First-principles data

formula & symmetry & method & maximal altermagnetic spin-splitting energy [eV] & mean altermagnetic band splitting [eV] & energy of the lowest non-altermagnetic order relative to the lowest altermagnetic order [meV per magnetic atom] \\
\hline
Cu2O(SeO4) & C2/c & r²SCAN+U & 0.37 & 0.074 & 1.5 \\